First-principles data

film of face-centered cubic Pt (100) on tetragonal In2S3 (001)
functional: r2SCAN+rVV10
shortest interfacial contact distance: 2.30 Å
interfacial dipole energy: 1.09 eV

spinel ZnCr2O4
functional: revTPSS
E_f: -1.91 eV atom⁻¹
experiment: formation enthalpy -1548.1 kJ/mol, or -2.2921 eV/atom (298 K)

cesium manganese oxide CsMnO2 [I4_1/amd]
functional: r2SCAN+U
net magnetic moment μ: 1.00 Bohr magnetons per atom

Cr4OF11 [P1]
functional: r2SCAN+U
average volume per atom: 11.4 Å³/atom

Al2S3 [R-3c]
functional: DFT (PBEsol)
K0: 103 GPa

VP2O7 [P-1]
functional: r2SCAN+U
Curie point: 12 K
magnetic ordering temperature in the mean-field approximation: 19 K
TCW: 19 K
magnon bandwidth: 15 meV
spin-wave stiffness coefficient: 33 meV Å²
exchange stiffness constant: 0.10 pJ/m

Sc2Ni15Ir2 [R-3m]
functional: DFT (r2SCAN)
Sc local moment: -0.13 Bohr magnetons
Ir local moment: 0.54 Bohr magnetons

6H-Ba3Cr2WO9 [P6_3/mmc], T = 600 K
functional: r2SCAN+U
phonon thermal conductivity: 3.3 W/m·K
isotope-pure lattice thermal conductivity (LTC): 3.4 W/m·K
κ_lat (grain size 100 nm): 2.5 W/m·K
thermal diffusivity due to phonons: 1.1 mm²/s
volumetric specific heat at constant volume: 2.93 MJ/(m³ K)
heat-capacity-weighted anharmonic linewidth-to-frequency ratio in percent: 2.7

Sr-Ca-Au-Zn compound SrCaAu2Zn [Imm2], -1% strain applied along the [001] axis
functional: DFT (PBEsol)
minimum optical phonon frequency ω_min at the Γ point (imaginary modes negative): 56.76 cm-1

α-V2O5 [Pmmn], interstitial H
functional: r2SCAN+rVV10 with HSE06 band edges
ZPL energy for hole capture by the 0 charge state: 2.46 eV
Franck–Condon relaxation energy on hole trapping by the 0 charge state: 0.29 eV
average vibrational quantum for hole capture by a center of charge 0: 107 meV
Huang–Rhys factor (lower bound) for hole capture in the 0 charge state: 2.7
classical NMP hole-capture barrier (initial charge state 0): 4.07 eV
Eem (radiative h⁺ capture, initial charge 0): 2.17 eV

TiNbPd2 [Pmmm]
functional: DFT (r2SCAN)
Ti 3d partial density of states at the Fermi level per eV per Ti atom: 0.97
Nb 4d partial density of states at the Fermi level per eV per Nb atom: 0.97
Pd 4d partial density of states at the Fermi level per eV per Pd atom: 0.30

GeSn (Sn fraction 0.125)–SiGe (Ge fraction 0.375) heterointerface, strained to Ge0.9Sn0.1 (110)
functional: HSE06 + spin-orbit coupling
CBM of Si0.625Ge0.375 relative to Ge0.875Sn0.125: 0.0180 eV
VBM of Ge0.875Sn0.125 relative to Si0.625Ge0.375: 0.424 eV
theoretical energy gap of Ge0.875Sn0.125: 0.295 eV
theoretical energy gap of Si0.625Ge0.375: 0.737 eV

silver palladium fluoride Ag3PdF8 [R-3m], (01-12) surface plane, half a layer of Ag termination above F
functional: DFT (r2SCAN)
surface energy: 0.51 J/m^2

strontium silver germanide SrAgGe3 [I4mm]
functional: PET-OMat-S (machine-learned potential)
remark: without LO-TO splitting
highest Γ-point phonon frequency: 207 cm-1

ordered Mg0.75Cd0.25Te [P-4m2], holes
functional: r2SCAN + spin-orbit coupling
Seebeck coefficient at 600 K and a carrier concentration of 1e+18 cm⁻³: 621 μV/K
Seebeck coefficient at 600 K and a carrier concentration of 1e+19 cm⁻³: 424 μV/K
Seebeck coefficient at 600 K and a carrier concentration of 1e+20 cm⁻³: 232 μV/K
Seebeck coefficient at 600 K and a carrier concentration of 1e+21 cm⁻³: 86 μV/K

Co6Si2B [P-62m]
functional: DFT (r2SCAN)
mean Co Bader volume: 10.3 Å^3
mean Si Bader volume: 10.7 Å^3
mean B Bader volume: 7.2 Å^3

CaHf15O31 [P1]
functional: DFT (r2SCAN)
Bader partial charge averaged over Ca sites: 1.57 e
Bader partial charge averaged over Hf sites: 2.72 e
Bader partial charge averaged over O sites: -1.37 e

Bi (0001)/W-ended WC (0001) (tungsten carbide type) interface
functional: r2SCAN+rVV10
work of interfacial separation per unit area: 1.46 J/m^2
equilibrium contact angle: 0 deg
metal–substrate distance: 2.64 Å

Mg6Zn3Cd [Cm]
functional: DFT (PBEsol)
remark: doubtful: it relaxed to a cell whose proportions differ from the given one's by over 8%
D(E) averaged from about 0.4 eV below to about 0.4 eV above EF: 0.326 states/eV per atom
maximum phonon frequency at Γ (simulation cell): 296.9 cm-1
formation energy referenced to the Immm phases of Mg3Zn2 and Mg3Cd2: 5.978 meV atom⁻¹

Lu2Ni2Al [Immm]
functional: DFT (r2SCAN)
unscreened Drude ħω_p: 4.35 eV
unscreened plasma energy (minimum over polarisation directions): 2.84 eV
lowest plasmon energy ħω_pl: 15.01 eV
plasmonic FOM (−Re ε/Im ε) at 633 nm: 0.19
absorptance averaged over the solar spectrum in the opaque limit: 38 %
light transmittance τv of a 10 nm layer: 27 %

SrCuInSe3 [P21/m], neutral Cu vacancy, 24-atom cell
functional: DFT (PBEsol)
remark: doubtful
cell spin magnetic moment: 0.255 Bohr magnetons
maximum local spin moment: 0.034 Bohr magnetons

Pt-Cu-Zn compound PtCuZn [Imm2]
functional: DFT (r2SCAN)
Pt 5d partial density of states at the Fermi level per eV per Pt atom: 0.22
Cu 3d partial density of states at the Fermi level per eV per Cu atom: 0.11
Zn 3d partial density of states at the Fermi level per eV per Zn atom: 0.010

In-Sn compound In2Sn [C2/m]
functional: DFT (r2SCAN)
average volume per atom: 27.3 Å³/atom

NbO(PO4) [P4/n]
functional: DFT (r2SCAN)
elastic constant C11: 213 GPa
elastic constant C12: -35.5 GPa
elastic constant C13: 23.3 GPa
elastic constant C33: 105 GPa
elastic constant C44: 42.6 GPa
elastic constant C66: 63.2 GPa

hafnium tantalum aluminum carbide HfTa2AlC4 [P1], P1 ordering, 50% unlike pairs
functional: rMS-RPBEl
remark: doubtful: it includes the strain energy of another functional's geometry
total-energy difference E − E(ordered C2/m): -1.758 meV atom⁻¹

Ag5Zn2Ga4 [C2/m]
functional: DFT (r2SCAN)
occupation n_4d per Ag atom: 9.8
occupied Ag 4d band centre relative to EF: -5.32 eV
occupation n_3d per Zn atom: 10
occupied Zn 3d band centre relative to EF: -7.93 eV
occupation n_4s per Ga atom: 1.4
occupied Ga 4s band centre relative to EF: -6.43 eV

Tl2Pb7 [P-31m]
functional: DFT (r2SCAN)
unscreened Drude ħω_p: 7.46 eV
unscreened plasma energy (minimum over polarisation directions): 7.31 eV
lowest plasmon energy ħω_pl: 11.60 eV
plasmonic FOM (−Re ε/Im ε) at 633 nm: 0.54
absorptance averaged over the solar spectrum in the opaque limit: 23 %
light transmittance τv of a 10 nm layer: 15 %

niobium vanadium nickel phosphide Nb4VNi4P4 [I4/m]
functional: DFT (r2SCAN)
real part of the relative permittivity at 633 nm: 4.1
ε2 at 633 nm: 22

Ti-Pd-Pt-In compound Ti3PdPtIn3 [P-6]
functional: DFT (r2SCAN)
occupation n_3d per Ti atom: 2.8
occupied Ti 3d band centre relative to EF: -1.87 eV
occupation n_4d per Pd atom: 9.2
occupied Pd 4d band centre relative to EF: -3.81 eV
occupation n_5d per Pt atom: 8.9
occupied Pt 5d band centre relative to EF: -4.19 eV

cerium bismuth iodide Ce2BiI2 [R-3m]
functional: r2SCAN+rVV10
minimum cerium–bismuth bond distance d_min: 3.21 Å
minimum cerium–iodine bond distance d_min: 3.28 Å

Cs2PaI6 [Fm-3m]
functional: r2SCAN+rVV10
modulus of the Pa atomic spin moment with SO coupling: 0.95 Bohr magnetons

magnesium cadmium sulfide Mg2CdS3 [Fdd2], sulfur-site vacancy, Wyckoff site 16b, x = 0.01, y = 0.08, z = 0.88
functional: r2SCAN with HSE06 band edges
remark: further charges may be stable
ZPL energy for hole capture by the +1 charge state: 2.08 eV
average vibrational quantum for hole capture by a center of charge +1: 17 meV
classical NMP hole-capture barrier (initial charge state +1): 0.15 eV